Calculated properties

Compound  Symmetry  Method  Result
Ba₂Ca₄Se₅S  C2  r2SCAN meta-GGA  unit cell volume 702.5 Å³; number of formula units Z 2
Zn4S3Te  P3m1  r²SCAN+D3(BJ)  unit cell volume 169.5 Å³; number of atoms in the cell 8
Ti₂Pd₈Ge  Immm  r2SCAN meta-GGA  unit cell volume 336.2 Å³; number of atoms in the cell 22
TaCo₃Al₂  P4/mmm  optB88-vdW  unit cell volume (6 atoms) 74.17 Å³
KNa₂P  Pmmn  GGA-PBEsol  unit cell volume 220.3 Å³; number of formula units Z 2
Ti₂B₂C  R3̄m  r2SCAN meta-GGA  unit cell volume (hexagonal axes) 137.8 Å³; number of formula units Z 3; volume per atom 9.190 Å³
HfCuAl  P4/nmm  optPBE-vdW  unit cell volume 101.9 Å³; number of atoms in the cell 6; volume per atom 16.98 Å³
VAg₃  Pm3̄m  MACE-MPA-0 (machine-learned potential)  unit cell volume (4 atoms) 70.68 Å³
BiCuOSe  P4/nmm  r²SCAN+rVV10  unit cell volume (8 atoms) 136.4 Å³
wurtzite GaN  P6₃mc  HSE06 hybrid DFT  unit cell volume 45.48 Å³; number of atoms in the cell 4; volume per atom 11.37 Å³
RuAl2  Fm-3m  MACE-MPA-0 (machine-learned potential)  unit cell volume 202.7 Å³; number of formula units Z 4
Ge3SeTe2  C2/c  PET-OMat-S (machine-learned potential)  unit cell volume 615.4 Å³; number of atoms in the cell 24
cubic GaP  -  HSE06+D3  unit cell volume (Z = 4) 157.9 Å³
FeSn₂V₃(PO₄)₆  P1  r²SCAN+U  unit cell volume (Z = 1) 463.7 Å³
CsNaHgSe₂  I4̄m2  PET-OMat-S+D3(BJ) (machine-learned potential)  unit cell volume 300.2 Å³; number of formula units Z 2
PoSe3  Im-3m  GGA-PBEsol  unit cell volume (Z = 2) 201.0 Å³
TlSnSe₃  P1̄  r²SCAN+rVV10  unit cell volume (10 atoms) 291.8 Å³; volume per atom 29.18 Å³
MgCd3SeTe3  P3m1  SCAN  unit cell volume 263.8 Å³; number of atoms in the cell 8
BeZnI3Br  P1  HSE06+D3  unit cell volume (6 atoms) 224.3 Å³; volume per atom 37.39 Å³
CsMg₄SbAs₂  P4/mmm  r2SCAN meta-GGA  unit cell volume (8 atoms) 231.3 Å³
VRuF6  R-3  PET-OMat-S (machine-learned potential)  unit cell volume (hexagonal axes, Z = 3) 323.4 Å³
Ni5Ga2Ge  I4/mmm  r2SCAN meta-GGA  unit cell volume (Z = 2) 184.2 Å³
KInO₂  R3̄m  HSE06 hybrid DFT  unit cell volume (hexagonal axes) 173.8 Å³; number of formula units Z 3
GeSi₅  C2/m  r2SCAN meta-GGA  unit cell volume (24 atoms) 492.9 Å³